DFT results

r2SCAN+rVV10 predicts that As2Te3O11 (space group P-1) has an isochoric specific heat at 298 K of 0.418 J/(g K).
r²SCAN predicts that Cs2NdNpO6 (space group Fm-3m) has a volume of 18 Å³ per atom.
r2SCAN+rVV10 gives NpLiSbS₄ (space group Imma, No. 74) an electron mass (along b) of 5.1 m_e, an electron mass (along c) of 8.5 m_e and an electron mass (along a) of 18 m_e.
r²SCAN gives the (001) surface of CuYSb₂ (space group P4/nmm, No. 129) (2 Sb termination above Y and, on the other side, Y termination above Sb) a mean surface energy of 0.93 J/m² and a mean tensile surface stress averaged over directions of -0.1 N/m.
r²SCAN predicts that Au₃PdV (space group Cm, No. 8) has a volume of 16 Å³ per atom.
HSE gives Pd(001) contact on GaAs(001) with As replaced by C at the interface (1.56×10¹⁴/cm²) (remark: an idealized interface; the same calculation in r2SCAN failed its lab check on Si and Ge) an energy relative to the main interface site (in place of As, in the interior of GaAs) of 0.91 eV, an energy relative to the main interface site (in place of As, in the fourth atomic layer of GaAs) of 0.43 eV and an energy relative to the main interface site (in place of As, in the second atomic layer of GaAs) of 0.00 eV.
r2SCAN+rVV10 gives the tetragonal BaTe₂(101)/tetragonal BaWO₄(001) interface a shortest distance across of 2.69 Å.
PET-OMat-S (machine-learned potential) gives NiCa₂O₃F (space group P4/nmm, No. 129) an elastic constant C44 of 33.31 GPa, a Poisson's ratio (Hill average) of 0.319, a longitudinal speed of sound in a polycrystal of 6.378 km/s, a transverse speed of sound in a polycrystal of 3.291 km/s and an elastic Debye temperature of 473.7 K.